Calculated properties

Ba13Sn8Si6As22 [I-42m]
functional: HSE06
calculated Eg^dir: 1.27 eV

orthorhombic CaZrO3 [Pnma]
functional: HSE06
calculated Eg^dir: 5.64 eV